Simulation summary

HSE06 with spin–orbit coupling predicts that p-type conduction in monoclinic CaTiSi2O7 [C2] has a Seebeck coefficient at 600 K (doping 1e+18 per cm³) of 766 μV/K, a Seebeck coefficient at 600 K (doping 1e+19 per cm³) of 568 μV/K, a Seebeck coefficient at 600 K (doping 1e+20 per cm³) of 371 μV/K and a Seebeck coefficient at 600 K (doping 1e+21 per cm³) of 184 μV/K.
HSE06 with spin–orbit coupling predicts that electrons in ZnIn2SnP4 [I-42m] has a Seebeck coefficient at 600 K (doping 1e+18 per cm³) of -301 μV/K, a Seebeck coefficient at 600 K (doping 1e+19 per cm³) of -138 μV/K and a Seebeck coefficient at 600 K (doping 1e+20 per cm³) of -93 μV/K.
r2SCAN with spin–orbit coupling predicts that conduction-band electrons in hexagonal Ba3Sc2TeO9 [P6_3mc] has a Seebeck coefficient at 600 K (doping 1e+18 per cm³) of -573 μV/K, a Seebeck coefficient at 600 K (doping 1e+19 per cm³) of -375 μV/K, a Seebeck coefficient at 600 K (doping 1e+20 per cm³) of -188 μV/K and a Seebeck coefficient at 600 K (doping 1e+21 per cm³) of -55 μV/K.
r2SCAN with spin–orbit coupling gives holes in Sr2AlSiP [P21/m] (remark: The undoped crystal's own electrons and holes change the coefficient by 10 μV/K or more up to 10¹⁸ per cm³ at 600 K and up to 10¹⁹ at 900 K, and the second set's often at heavier doping and lower temperature too. Those values hang on the gap, and on giving electrons and holes the same relaxation time. r2SCAN usually makes a gap too narrow. HSE06 gives these bands a gap of 0.73 eV) a Seebeck coefficient at 600 K (doping 1e+18 per cm³) of 258 μV/K, a Seebeck coefficient at 600 K (doping 1e+19 per cm³) of 318 μV/K, a Seebeck coefficient at 600 K (doping 1e+20 per cm³) of 148 μV/K and a Seebeck coefficient at 600 K (doping 1e+21 per cm³) of 31 μV/K.
r2SCAN with spin–orbit coupling gives conduction-band electrons in monoclinic calcium gallogermanate (Ca3Ga2Ge4O14) [C2] a Seebeck coefficient at 600 K (doping 1e+18 per cm³) of -463 μV/K, a Seebeck coefficient at 600 K (doping 1e+19 per cm³) of -268 μV/K and a Seebeck coefficient at 600 K (doping 1e+20 per cm³) of -103 μV/K.
r2SCAN with spin–orbit coupling gives conduction-band electrons in tetragonal Ag2SiP2 [I-42d] (remark: The undoped crystal's own electrons and holes change the coefficient by 10 μV/K or more up to 10¹⁸ per cm³ at 600 K and up to 10¹⁹ at 900 K, and the second set's often at heavier doping and lower temperature too. Those values hang on the gap, and on giving electrons and holes the same relaxation time. r2SCAN usually makes a gap too narrow. HSE06 gives these bands a gap of 0.62 eV) a Seebeck coefficient at 600 K (doping 1e+18 per cm³) of -324 μV/K, a Seebeck coefficient at 600 K (doping 1e+19 per cm³) of -234 μV/K and a Seebeck coefficient at 600 K (doping 1e+20 per cm³) of -74 μV/K.
HSE06 with spin–orbit coupling gives conduction-band electrons in monoclinic CaSc2Te4 [P2/m] a Seebeck coefficient at 600 K (doping 1e+18 per cm³) of -528 μV/K, a Seebeck coefficient at 600 K (doping 1e+19 per cm³) of -363 μV/K, a Seebeck coefficient at 600 K (doping 1e+20 per cm³) of -188 μV/K and a Seebeck coefficient at 600 K (doping 1e+21 per cm³) of -70 μV/K.
r2SCAN with spin–orbit coupling predicts that conduction-band electrons in monoclinic MgSeO3·2H2O [P2_1/c] has a Seebeck coefficient at 600 K (doping 1e+18 per cm³) of -696 μV/K, a Seebeck coefficient at 600 K (doping 1e+19 per cm³) of -498 μV/K, a Seebeck coefficient at 600 K (doping 1e+20 per cm³) of -302 μV/K and a Seebeck coefficient at 600 K (doping 1e+21 per cm³) of -123 μV/K.